{"compound": "ZrTaSi", "space_group": "P4/nmm", "method": "r2SCAN+SOC", "cell volume [Å³]": 108.8, "number of atoms in the cell": 6, "volume per atom [Å³]": 18.13}
{"compound": "SnSi3", "space_group": "P-4m2", "method": "GGA-PBEsol", "cell volume [Å³]": 92.92, "number of formula units Z": 1}
{"compound": "MgNbRuAl", "space_group": "F-43m", "method": "PET-OMat-S (machine-learned potential)", "cell volume [Å³]": 253.2, "number of formula units Z": 4}
{"compound": "AgHg2InS4", "space_group": "I-42m", "method": "WC", "cell volume [Å³]": 400.2, "number of formula units Z": 2}
{"compound": "Na3Co2SbO6", "space_group": "C2/m", "method": "r2SCAN+U+rVV10", "cell volume [Å³]": 262.8, "number of formula units Z": 2, "volume per atom [Å³]": 10.95}
{"compound": "rock-salt InAs", "space_group": "Fm-3m", "method": "RPBE", "cell volume (Z = 4) [Å³]": 194.9}
{"compound": "HfMoCN", "space_group": "R3m", "method": "MACE-MPA-0 (machine-learned potential)", "cell volume (hexagonal axes, 12 atoms) [Å³]": 132.3, "volume per atom [Å³]": 11.03}
{"compound": "RuNb3", "space_group": "P21/m", "method": "r²SCAN", "cell volume [Å³]": 134.6, "number of formula units Z": 2, "volume per atom [Å³]": 16.83}
{"compound": "ordered Ba0.5Ca0.5TiO3", "space_group": "P-6m2", "method": "MACE-MPA-0 (machine-learned potential)", "cell volume (10 atoms) [Å³]": 139.7}
{"compound": "ordered Sc0.6In0.4N", "space_group": "Immm", "method": "GGA-PBEsol", "cell volume [Å³]": 234.6, "number of atoms in the cell": 20}
{"compound": "Pt2CuIn", "space_group": "Fm-3m", "method": "HSEsol", "cell volume [Å³]": 241.9, "number of formula units Z": 4}
{"compound": "Cs2NaAlAs2", "space_group": "Ibam", "method": "GGA-PBE", "cell volume [Å³]": 780.5, "number of formula units Z": 4}
{"compound": "Mg6As2BiSb", "space_group": "Fmm2", "method": "GGA-PBE", "cell volume (Z = 4) [Å³]": 1097, "volume per atom [Å³]": 27.42}
{"compound": "BaScRhO6", "space_group": "P312", "method": "MACE-MPA-0 (machine-learned potential)", "cell volume (9 atoms) [Å³]": 146.5, "volume per atom [Å³]": 16.28}
{"compound": "SrInIrO6", "space_group": "P-31c", "method": "r²SCAN", "cell volume (18 atoms) [Å³]": 264.2}
{"compound": "ordered Ta0.5Nb0.5O2Br", "space_group": "Cm", "method": "HSE06+D3", "cell volume (16 atoms) [Å³]": 283.8, "volume per atom [Å³]": 17.74}
{"compound": "CaCO3", "space_group": "R3m", "method": "HSE", "cell volume (hexagonal axes, Z = 3) [Å³]": 174.1}
{"compound": "Lu2SiI2", "space_group": "R-3m", "method": "r2SCAN+rVV10", "cell volume (hexagonal axes, 15 atoms) [Å³]": 460.7}
{"compound": "NaBF4", "space_group": "I41/a", "method": "HSE", "cell volume [Å³]": 272.2, "number of formula units Z": 4}
{"compound": "LiCr4AlC2", "space_group": "Pmma", "method": "r²SCAN", "cell volume (16 atoms) [Å³]": 185.6}
{"compound": "CuAu-ordered Ga2PAs", "space_group": "P-4m2", "method": "PET-OMAD-S (machine-learned potential)", "cell volume [Å³]": 85.48, "number of formula units Z": 1, "volume per atom [Å³]": 21.37}
{"compound": "NiAg", "space_group": "Pm-3m", "method": "EAM (force field)", "cell volume [Å³]": 28.90, "number of formula units Z": 1}
{"compound": "Tl6WO12", "space_group": "R-3", "method": "r²SCAN", "cell volume (hexagonal axes, Z = 3) [Å³]": 776.9}
{"compound": "La2ScAlS6", "space_group": "P4/mmm", "method": "GGA-PBEsol", "cell volume [Å³]": 210.5, "number of atoms in the cell": 10}